Computed values

Formula & Space group & Case & Theory & Remark & Result \\
\hline
TlHS & P2$_1$/m & - & DFT-HSE06 & - & formation energy -0.26 eV per atom \\
U$_2$SbN$_2$ & I4/mmm & - & r2SCAN+rVV10 & - & largest atomic moment 1.35 μB; magnetisation 0.38 T; size of the spin polarisation at Fermi level 99 %; lead of parallel spins over the best other order 32 meV per magnetic atom \\
Rb$_2$LiLuF$_6$ & Fm$\bar{3}$m & - & r2SCAN0 & - & formation energy -3.66 eV per atom \\
L12 ScAl3 & Pm-3m & (110) surface & r2SCAN+rVV10 & - & work function 4.05 eV \\
Mg$_2$Pb (magnesium plumbide) & Fm$\bar{3}$m & uniaxially strained by +3% along [001], zero transverse strain & PET-OMat-S (machine-learned potential) & - & lowest optical phonon at the zone centre (negative if imaginary) 149.6 cm⁻¹ \\
Li$_2$PdH$_6$ & Fm$\bar{3}$m & - & DFT-r2SCAN & - & density 2.82 g/cm³; energy above competing phases 44 meV/atom \\
CsF3 & Cmcm & - & DFT-r2SCAN & - & calculated Kane energy of the transition across the least direct gap 0.03 eV \\
CsHgAs & P4/nmm & - & r2SCAN+rVV10 & - & density 7.17 g/cm³; cohesive energy 1.90 eV/atom; states at Fermi level 0.169 per eV per atom \\
Au$_2$InSb & P2$_1$/m & - & PBE+D3(BJ) & doubtful & density of states within about 0.2 eV of the Fermi level 0.397 states/eV per atom \\
CsKCoO3 & P21/m & - & r2SCANh & - & formation energy -1.46 eV per atom \\
AgHgVO$_4$ & Pc & - & DFT-r2SCAN & - & density 5.74 g/cm³; cohesive energy 4.16 eV/atom \\
Li$_3$Cu$_3$V$_2$O$_8$ & Pm & - & an optimally tuned hybrid with spin-orbit coupling & - & calculated band gap 2.78 eV \\